- Fe(110) on ZnTiO3(0001) (ilmenite structure): r²SCAN+rVV10 (remark: this method failed a lab check: a work of adhesion's change between two substrates) interfacial work of separation 1.43 J/m², effective work of adhesion min(W_sep, 2γ_metal) 1.43 J/m², contact angle θ 120 °
- LaWBO6 [P21], holes: HSE06 + spin-orbit coupling thermoelectric power (TEP) at 900 K with doping of 1e+18 per cubic centimetre 854 μV/K, thermoelectric power (TEP) at 900 K with doping of 1e+19 per cubic centimetre 655 μV/K, thermoelectric power (TEP) at 900 K with doping of 1e+20 per cubic centimetre 457 μV/K, thermoelectric power (TEP) at 900 K with doping of 1e+21 per cubic centimetre 260 μV/K
- AlFe2V [Fm-3m]: r²SCAN bulk modulus K 239 GPa
- Sc2CrAgC [P4/mmm]: r²SCAN μ0M 0.35 T, DOS spin polarization at EF 10 %
- Ba2SrTaO6 [P21/c], F substituting for O (site 2 of 3), 1 in 24: r²SCAN-L density of states N(E) averaged over approximately EF ± 0.4 eV 0.864 states/eV per atom
- Nb6Sn6Y [P6/mmm]: r²SCAN number of 4d electrons per yttrium atom in filled states 2.2, occupied Y 4d band center relative to the Fermi level -1.93 eV, number of 4d electrons per niobium atom in filled states 4.3, occupied Nb 4d band center relative to the Fermi level -2.01 eV, number of 5s electrons per tin atom in filled states 1.3, occupied Sn 5s band center relative to the Fermi level -7.65 eV
- a-TaTiAlOx (Ta:Ti:Al = 50:29:21): r²SCAN+rVV10 (remark: a learned potential made the glass) Cahill-Pohl minimum thermal conductivity at 300 K 0.90 W/(m·K), high-temperature minimum thermal conductivity (Cahill model) 1.0 W/(m·K), longitudinal elastic wave speed 4.70 km s⁻¹, S-wave velocity 2.57 km s⁻¹
- Ag5Zr [Cmmm]: r²SCAN lowest zone-center optical phonon frequency (negative if imaginary) 83.44 1/cm